formula, space group, case, theory, Seebeck coefficient S at T = 600 K and doping concentration 1e+18 cm⁻³ [uV/K], Seebeck coefficient S at T = 600 K and doping concentration 1e+19 cm⁻³ [uV/K], Seebeck coefficient S at T = 600 K and doping concentration 1e+20 cm⁻³ [uV/K], Seebeck coefficient S at T = 600 K and doping concentration 1e+21 cm⁻³ [uV/K]
Bi2MgHfO6, "R3, no. 146", n-type carriers, r²SCAN + SOC, -647, -449, -256, -92